Simulation summary

According to r²SCAN, AuIrHf₂ in P4/mmm has a PDOS(E_F) of hafnium 5d orbitals per eV per atom of Hf of 0.81, a PDOS(E_F) of iridium 5d orbitals per eV per atom of Ir of 0.68 and a PDOS(E_F) of gold 5d orbitals per eV per atom of Au of 0.12.
At the WC level, Ru2PtNiAl4 in P4mm shows a cell volume per atom of 13 Å³/atom.
At the r²SCAN level, MoCa₃O₅ in P-1 shows a site magnetic moment (max.) of 1.08 Bohr magnetons, a saturation magnetic polarisation J_s of 0.00 T and a min(E_non-FM) − E_FM of -3 meV per magnetic atom.
According to GFN1-xTB (tight binding), CGeSi₈ in R3m has a cell volume per atom of 20 Å³/atom.